## monoclinic trirutile CrTa2O6, gap: HSE06, wavelength: 193, thickness: 500
r2SCAN+U with independent particles and HSE06's gap, at long wavelengths results
zero-frequency IPA refractive index n(0): 2.60
long-wavelength birefringence in the independent-particle approximation: 0.223

## Sr2BiFeO6 in P21/c, gap: own, wavelength: 589, thickness: 500
r2SCAN+U with independent particles and r2SCAN+U's gap, at long wavelengths results
zero-frequency IPA refractive index n(0): 2.42
long-wavelength birefringence in the independent-particle approximation: 0.066